Simulation summary

F4 In2 Mn1 [I4/mmm] by r2SCAN+U (remark: has imaginary modes) => minimum phonon frequency (negative if imaginary) -112 cm^-1, maximum phonon wavenumber 465 cm^-1, highest zone-center longitudinal optical phonon frequency 427 cm^-1
Ge3 Se1 Te2 [P-3m1] by r2SCAN+rVV10 (remark: has imaginary modes) => minimum phonon frequency (negative if imaginary) -116 cm^-1
As2 Ge4 Te7 [R-3m] by r2SCAN+rVV10 (remark: has imaginary modes) => minimum phonon frequency (negative if imaginary) -86 cm^-1
Ag1 O13 P4 Ta1 [P2<sub>1</sub>2<sub>1</sub>2<sub>1</sub>] by r²SCAN (remark: has imaginary modes) => minimum phonon frequency (negative if imaginary) -23 cm^-1, maximum phonon wavenumber 1340 cm^-1
Cr1 La3 N5 [I4/mcm] by r²SCAN (remark: has imaginary modes) => minimum phonon frequency (negative if imaginary) -108 cm^-1, maximum phonon wavenumber 898 cm^-1
Co1 F9 Pd2 [C2] by r2SCAN+U (remark: has imaginary modes) => minimum phonon frequency (negative if imaginary) -130 cm^-1
hexagonal strontium nickelate [P6<sub>3</sub>/mmc] by r2SCAN+U (remark: has imaginary modes) => minimum phonon frequency (negative if imaginary) -68 cm^-1, maximum phonon wavenumber 690 cm^-1, highest zone-center longitudinal optical phonon frequency 683 cm^-1
V2O5 [Pbam] by r²SCAN (remark: has imaginary modes) => minimum phonon frequency (negative if imaginary) -105 cm^-1, maximum phonon wavenumber 1051 cm^-1, highest zone-center longitudinal optical phonon frequency 1051 cm^-1
double perovskite Ba<sub>2</sub>LuNbO<sub>6</sub> by r²SCAN (remark: has imaginary modes) => minimum phonon frequency (negative if imaginary) -27 cm^-1, maximum phonon wavenumber 805 cm^-1
Ba3 Ga2 Hf1 O8 [P-3m1] by r²SCAN (remark: has imaginary modes) => minimum phonon frequency (negative if imaginary) -95 cm^-1, maximum phonon wavenumber 824 cm^-1, highest zone-center longitudinal optical phonon frequency 821 cm^-1
Ca1 Fe1 La1 O4 [I4mm] by r2SCAN+U (remark: has imaginary modes) => minimum phonon frequency (negative if imaginary) -124 cm^-1, maximum phonon wavenumber 774 cm^-1, highest zone-center longitudinal optical phonon frequency 734 cm^-1
SrIrSbO6 [P-31c] by r²SCAN (remark: has imaginary modes) => minimum phonon frequency (negative if imaginary) -82 cm^-1, maximum phonon wavenumber 688 cm^-1
Ba2 Ca2 P2 Se1 [I4/mmm] by r2SCAN+rVV10 (remark: has imaginary modes) => minimum phonon frequency (negative if imaginary) -129 cm^-1, maximum phonon wavenumber 402 cm^-1, highest zone-center longitudinal optical phonon frequency 402 cm^-1
tungstic oxide (WO<sub>3</sub>) [P-42<sub>1</sub>m] by r²SCAN (remark: has imaginary modes) => minimum phonon frequency (negative if imaginary) -59 cm^-1, maximum phonon wavenumber 1089 cm^-1, highest zone-center longitudinal optical phonon frequency 1060 cm^-1
F5 Ga1 Si1 [Immm] by r²SCAN (remark: has imaginary modes) => minimum phonon frequency (negative if imaginary) -83 cm^-1, maximum phonon wavenumber 918 cm^-1, highest zone-center longitudinal optical phonon frequency 918 cm^-1
Na2TiSi4O11 [I4/m] by r²SCAN (remark: has imaginary modes) => minimum phonon frequency (negative if imaginary) -390 cm^-1, maximum phonon wavenumber 1169 cm^-1, highest zone-center longitudinal optical phonon frequency 1169 cm^-1
tristrontium tungstate (Sr<sub>3</sub>WO<sub>6</sub>) [C2/m] by r²SCAN (remark: has imaginary modes) => minimum phonon frequency (negative if imaginary) -82 cm^-1, maximum phonon wavenumber 812 cm^-1
elpasolite K<sub>2</sub>NaScF<sub>6</sub> by r²SCAN (remark: has imaginary modes) => minimum phonon frequency (negative if imaginary) -66 cm^-1, maximum phonon wavenumber 584 cm^-1, highest zone-center longitudinal optical phonon frequency 584 cm^-1
Cr1 O5 Si1 Zn1 [P-1] by r2SCAN+U (remark: has imaginary modes) => minimum phonon frequency (negative if imaginary) -76 cm^-1